Computed values

formula & space group & observed & theory & entropy of lattice vibrations at 50 K [J/(mol K)] & entropy of lattice vibrations at 100 K [J/(mol K)] & entropy of lattice vibrations at 200 K [J/(mol K)] & entropy of lattice vibrations at 298 K [J/(mol K)] & entropy of lattice vibrations at 600 K [J/(mol K)] & entropy of lattice vibrations at 1000 K [J/(mol K)] \\
\hline
NbO2 & I41/a & NbO2 (α, I41/a): standard entropy = 55.67 J/(mol K) (298 K) & r²SCAN & 2.1 & 10.5 & 33.0 & 53.4 & 98.1 & 134.7 \\
SrZn(SO₄)₂ & R3̄, No. 148 & - & r²SCAN & 18 & 67 & 156 & 228 & 389 & 527 \\
6H-perovskite Ba₃CaSb₂O₉ & - & - & r²SCAN & 44 & 125 & 267 & 378 & 610 & 794 \\
ZnGeAsP & I2₁2₁2₁, No. 24 & - & r²SCAN & 11.6 & 37.2 & 84.0 & 118.4 & 184.4 & 234.4 \\
InSbS & Cm, No. 8 & - & r²SCAN+rVV10 & 20.7 & 48.3 & 89.4 & 117.0 & 167.7 & 205.5 \\
BiSe₂ & C2/m, No. 12 & - & r²SCAN+rVV10 & 26.7 & 60.9 & 106.2 & 135.0 & 186.3 & 224.4 \\
SrGaAlS₄ & P4/nbm, No. 125 & - & r²SCAN & 20.3 & 63.7 & 141.4 & 199.5 & 313.6 & 401.1 \\
SrPdAsO₆ & P312, No. 149 & - & r²SCAN & 12.6 & 44.1 & 112.5 & 171.9 & 305.1 & 414.0 \\
Bi3InTe6 & R3m & - & r²SCAN+rVV10 & 110 & 242 & 403 & 500 & 673 & 800 \\
ordered CdTe₀.₂₅Se₀.₇₅ & R3m, No. 160 & - & r²SCAN+rVV10 & 19.2 & 40.8 & 70.6 & 89.6 & 123.8 & 149.2 \\
VSn₂ & Fddd, No. 70 & - & r²SCAN & 15.6 & 44.4 & 87.3 & 115.2 & 166.2 & 204.3 \\
Al(OH)2At·2H2O & C2/c & - & r²SCAN+rVV10 & 30 & 66 & 133 & 192 & 326 & 444 \\
B2 HfCo & Pm-3m & - & r²SCAN & 6.0 & 23.0 & 51.0 & 69.6 & 103.6 & 128.8 \\
Fe(SeO₃)F & P2₁/c, No. 14 & - & r²SCAN+U & 8.4 & 31.8 & 81.0 & 122.4 & 212.4 & 285.0 \\
La₃ZnAlS₇ & P6₃, No. 173 & - & r²SCAN & 40 & 124 & 268 & 372 & 570 & 721 \\
Rb₃Sc₂Cl₉ & R3̄c, No. 167 & - & r²SCAN+rVV10 & 99 & 235 & 428 & 557 & 794 & 970 \\
Nd₃Si₂O₈Cl & Pnma, No. 62 & - & r²SCAN & 20 & 73 & 185 & 277 & 480 & 647 \\
Ca₃Te₂S & P3̄m1, No. 164 & - & r²SCAN+rVV10 & 24.0 & 76.8 & 160.8 & 216.0 & 318.0 & 394.2 \\
Rb₃Mn₂Cl₇ & I4/mmm, No. 139 & - & r²SCAN+U+rVV10 & 85 & 214 & 389 & 503 & 707 & 859 \\
Ba2RuO2Se2 & C2/m & - & r²SCAN & 28.0 & 83.3 & 170.1 & 231.0 & 345.8 & 433.3 \\
CaLaCrTiO₆ & Pc, No. 7 & - & r²SCAN+U & 9 & 41 & 120 & 190 & 342 & 464 \\
TaRhSn & F-43m & - & r²SCAN & 8.4 & 32.1 & 72.6 & 100.2 & 150.9 & 189.0 \\
Rb₃GaO₃ & C2/m, No. 12 & - & r²SCAN & 36.4 & 92.4 & 175.7 & 233.8 & 347.2 & 434.0 \\
pseudobrookite-type Sc₂TiO₅ & - & - & r²SCAN & 4.0 & 23.2 & 79.2 & 132.0 & 250.4 & 346.4 \\